hybrid DFT (HSE06) run on GaP(110) [F-43m] with a ZnS(110) [F-43m] overlayer finished: valence band lineup (ZnS measured from GaP) = -1.09 eV [experiment: the interface of ZnS with GaP: valence band offset = 0.83 eV (GaP's edge is the higher)]
r2SCAN+rVV10 with HSE06 band edges run on R-3m B(10-11) on Cmc21 Si2N2O(010) finished: valence band lineup (B measured from Si2N2O) = 3.09 eV, conduction band lineup (B measured from Si2N2O) = -1.51 eV
hybrid DFT (HSE06) run on InGaAs2(001) [P-4m2] [zincblende (100)] with a CdSe(100) [F-43m] overlayer, coincidence cell 4 (remark: not checked against measurements) finished: valence band lineup (CdSe measured from InGaAs2) = -0.69 eV, conduction band lineup (CdSe measured from InGaAs2) = 0.11 eV
r2SCAN+rVV10 with HSE06 band edges run on BN(0001) [P6_3/mmc] with a Bi2TeO6(111) [Cmce] overlayer finished: valence band lineup (Bi2TeO6 measured from BN) = -0.344 eV, conduction band lineup (Bi2TeO6 measured from BN) = -2.90 eV
r2SCAN+rVV10 with HSE06 band edges run on Al6Ge5(10-11) [R-3c] with a TiO2(112) [I4_1/amd] overlayer, coincidence cell 2 finished: valence band lineup (TiO2 measured from Al6Ge5) = -3.05 eV, conduction band lineup (TiO2 measured from Al6Ge5) = -0.263 eV
r2SCAN+rVV10 with HSE06 band edges run on P21/m HfS3(001) on P63/mmc Mg3BN3(10-10) finished: valence band lineup (HfS3 measured from Mg3BN3) = -1.16 eV, conduction band lineup (HfS3 measured from Mg3BN3) = -1.80 eV
r2SCAN+rVV10 with HSE06 band edges run on CaCd2As2(0001) [P-3m1] with a ZnTiO3(0001) [R-3] overlayer finished: valence band lineup (ZnTiO3 measured from CaCd2As2) = -2.98 eV, conduction band lineup (ZnTiO3 measured from CaCd2As2) = 0.88 eV
r2SCAN+rVV10 with HSE06 band edges run on AlInN2(010) [Pmc2_1] [wurtzite (10-10)] with a CaPtO3(010) [Cmcm] overlayer finished: valence band lineup (CaPtO3 measured from AlInN2) = -0.14 eV, conduction band lineup (CaPtO3 measured from AlInN2) = 0.45 eV
hybrid DFT (HSE06) run on InGaP2(100) [P-4m2] [zincblende (110)] with a GaAs(110) [F-43m] overlayer, coincidence cell 3 (remark: this method missed its lab check) finished: valence band lineup (GaAs measured from InGaP2) = 0.34 eV, conduction band lineup (GaAs measured from InGaP2) = -0.11 eV [experiment: the interface of GaAs with Ga0.5In0.5P: conduction band offset = 0.1 eV (Ga0.5In0.5P's edge is the higher, film, random alloy, type I, approximate, high-pressure photoluminescence); the interface of GaAs with In0.5Ga0.5P: valence band offset = 0.29 eV (GaAs's edge is the higher)]
r2SCAN+rVV10 with HSE06 band edges run on HgCdO2(100) [C2/m] with a GeS(100) [Pnma] overlayer finished: valence band lineup (GeS measured from HgCdO2) = 1.32 eV, conduction band lineup (GeS measured from HgCdO2) = 1.16 eV
r2SCAN+rVV10 with HSE06 band edges run on I-42m Cu2CdSiTe4(110) on Pn-3m Cu2O(110) finished: valence band lineup (Cu2CdSiTe4 measured from Cu2O) = 0.405 eV, conduction band lineup (Cu2CdSiTe4 measured from Cu2O) = -0.408 eV
r2SCAN+rVV10 with HSE06 band edges run on Fm-3m CrN(100) on C2/m Al2O3(100) finished: valence band lineup (CrN measured from Al2O3) = 3.51 eV, conduction band lineup (CrN measured from Al2O3) = -1.51 eV
r2SCAN+rVV10 with HSE06 band edges run on MgAl2C2(0001) [P-3m1] with an Ar(111) [Fm-3m] overlayer, coincidence cell 2 finished: valence band lineup (Ar measured from MgAl2C2) = -6.89 eV, conduction band lineup (Ar measured from MgAl2C2) = 0.997 eV
r2SCAN+rVV10 run on CuInS2(110) [I-42d] with an AlInP2(100) [P-4m2] [zincblende (110)] overlayer (remark: not checked against measurements) finished: valence band lineup (AlInP2 measured from CuInS2) = -0.26 eV, conduction band lineup (AlInP2 measured from CuInS2) = 1.19 eV
r2SCAN+rVV10 with HSE06 band edges run on CdSe(11-20) [P6_3mc] with an YF3(101) [Pnma] overlayer finished: valence band lineup (YF3 measured from CdSe) = -5.11 eV, conduction band lineup (YF3 measured from CdSe) = 3.74 eV
r2SCAN+rVV10 with HSE06 band edges run on F-43m AlP(110) on R-3c AlF3(10-14) finished: valence band lineup (AlP measured from AlF3) = 6.20 eV, conduction band lineup (AlP measured from AlF3) = -2.28 eV